[GGA-PBE] ErMn₂Ga₂Al₈ (No. 63): volume of the conventional unit cell (52 atoms) = 827.8 Å³, volume per atom = 15.92 Å³
[GGA-PBE] BeWO4 (I41/amd): volume of the conventional unit cell (24 atoms) = 221.0 Å³